According to r²SCAN+rVV10, an Os(0001)/Sc₂Si₂O₇(111) (thortveitite type) stack (remark: this method failed a lab check: a work of adhesion's change between two substrates) has an ideal work of separation (W_sep) of 1.43 J/m2, a work of adhesion (limited to the metal's work of cohesion) of 1.43 J/m2 and an angle of contact of 127 °. At the r²SCAN+rVV10 level, La₄PTeSe₂ (No. 10) shows an elastic stiffness C44 of 58.4 GPa, an elastic stiffness C55 of 56.2 GPa, an elastic stiffness C66 of 40.9 GPa, an elastic stiffness C15 of -24.6 GPa, an elastic stiffness C25 of 25.2 GPa and an elastic stiffness C35 of 1.1 GPa. According to PBEsol, CoPt₂Pd (No. 2) has a net magnetization of 0.70 μB per atom. At the r2SCAN level, UPdSb₂ (No. 129) shows a formation enthalpy of -0.64 eV per atom. At the r²SCAN+rVV10 level, FrKTe4 (P4/mmm) shows a cell volume per atom of 40.4 Å³ per atom. According to LDA, cubic diamond (carbon) has a c33 of 1105 GPa, a c44 of 594 GPa and a c66 of 594 GPa. When C (Fd-3m) is measured, the C44 is 575.8 GPa (diamond, single crystal, 298 K). At the r2SCAN level, Li3CuNp2S6 (C2/m) shows an occupied S 3p band center relative to the valence band maximum of -2.88 eV. At the r2SCAN level, CaMg5Ga2 (Immm) shows a plasma energy of 4.67 eV, a Fermi velocity vF (rms) of 7.37 ×10⁵ m/s, a product of electrical resistivity ρ and carrier mean free path λ of 17.3 ×10⁻¹⁶ Ω m², a minimum plasma frequency of 4.48 eV, an ωp,max of 4.97 eV and a product of resistivity and electron mean free path along the most favourable axis of 15.3 ×10⁻¹⁶ Ω m². According to CAM-B3LYP, RbKAuAs (No. 11) has a computed Eg of 3.91 eV. According to PBEsol+DMFT, Fe₂Ir₅Ni₂ (No. 12) (remark: not the ground state) has a largest persistent d-electron local moment in the paramagnet of 1.931 μ_B, a largest instantaneous d-shell magnetic moment of 2.463 μ_B and a m*/m_band of 2.698. At the HSE06 with spin–orbit coupling level, holes in Cs2Te5 (Cmcm) shows a Seebeck coefficient at 600 K and a carrier concentration of 1e+18 cm⁻³ of 520 μV/K, a Seebeck coefficient at 600 K and a carrier concentration of 1e+19 cm⁻³ of 326 μV/K, a Seebeck coefficient at 600 K and a carrier concentration of 1e+20 cm⁻³ of 164 μV/K and a Seebeck coefficient at 600 K and a carrier concentration of 1e+21 cm⁻³ of 82 μV/K. According to r²SCAN+rVV10 with HSE06 band edges, a Hg_Cd center in HgCd₂Se₃ (No. 9) (Wyck. 4a, frac. coords. 0.5 0.08 0.5, most defect-favoring growth limit) has an E_form (EF at midgap) of 0.05 eV.